Computed values

compound  method  remark  result
InOCl on MoO3  r²SCAN+rVV10 with HSE06 band edges  this method failed a lab check: barrier for holes  valence band offset ΔE_v (positive if lower in InOCl) -0.864 eV
ZrNCl on BiClTe  r²SCAN+rVV10 with HSE06 band edges  this method failed a lab check: barrier for holes  valence band offset ΔE_v (positive if lower in ZrNCl) 1.461 eV
PtTeSe/Cu2WS4 vdW heterojunction  r²SCAN+rVV10 with HSE06 band edges  this method failed a lab check: barrier for holes  valence band offset ΔE_v (positive if lower in PtTeSe) -0.695 eV
GaSe/PtSeTe vdW heterojunction  r²SCAN+rVV10 with HSE06 band edges  this method failed a lab check: barrier for holes  valence band offset ΔE_v (positive if lower in GaSe) 1.499 eV
MgCl2/ZrNBr vdW heterojunction  r²SCAN+rVV10 with HSE06 band edges  this method failed a lab check: barrier for holes  valence band offset ΔE_v (positive if lower in MgCl2) 2.20 eV